DFT results

1. PNbO4 (#63): r2SCAN (remark: doubtful) electron band mass 0.73 m₀
2. Ti5CuAl4 (P4/mmm): PBEsol (remark: without LO-TO splitting) top zone-centre optical mode 318 cm⁻¹
3. Ba2ScGaO5 (#74): r2SCAN root-mean-square displacement of gallium atoms along a at 298 K 0.064 Å, root mean square displacement (RMSD) of Ga along the crystallographic b axis at 298 K 0.063 Å, u_rms,∥c(Ga, 298 K) 0.068 Å, root-mean-square displacement of oxygen atoms along a at 298 K 0.099 Å, root mean square displacement (RMSD) of O along the crystallographic b axis at 298 K 0.091 Å, u_rms,∥c(O, 298 K) 0.096 Å
4. PbBiO(AsO4) (#12): HSE06 calculated direct band gap 3.79 eV
5. HfRu6Al5 (#71): r2SCAN width of the energy range where the principal components of Re ε differ in sign 0.00 eV, average imaginary part of the interband relative permittivity (800–2500 nm) 31
6. K2AlInSb2 (#8), 3 + 3 superlattice: SG4 (remark: doubtful: it includes the strain energy of another functional's geometry) formation enthalpy -0.2 eV/atom
7. cubic perovskite strontium lithium hydride: r2SCAN formation enthalpy -0.6 eV/atom
8. CePt2B (#180), (0001) facet, outermost layer half a layer of B, subsurface CePt2: r2SCAN m_loc of the uppermost Ce sites 1.00 Bohr magnetons